Calculated properties

scandium(III) sulfide [Pbcn, orthorhombic] by PBEsol → cell volume (20 atoms) 397.9 Å³
Al [Im-3m] by vdW-DF-cx → volume of the unit cell (2 atoms) 33.94 Å³
LaTi2Al4 [I4/mmm] by OFR2 → conventional cell volume (Z = 2) 264.9 Å³
Re3Se4Br [P-1, triclinic] by r2SCAN+rVV10 → volume of the unit cell (16 atoms) 372.8 Å³, volume per atom 23.30 Å³
SnS2 [Fd-3m] by PBEsol → unit-cell volume (48 atoms) 1129 Å³
Cs3NiO6 [P-1, triclinic] by r2SCAN+U → cell volume 490.2 Å³, number of formula units Z 2
Au6Ca2Ge [P-3m1, trigonal] by r2SCAN → unit-cell volume 184.4 Å³, number of atoms in the cell 9
B20 cobalt monosilicide [P2_13, cubic] by PET-OMat-S (machine-learned potential) → unit cell volume 86.88 Å³, number of formula units Z 4